PET-MAD-S 1.6 (machine-learned potential) gives monoclinic Hg1 Pb1 Se1 Te1 (Cm, no. 8) a cell volume V of 582.5 Å³ and a number of formula units Z of 4.
DFT-PBEsol predicts that Ca2RhGaN (P4/mmm) has a cell volume (5 atoms) of 91.81 Å³ and a volume per atom of 18.36 Å³.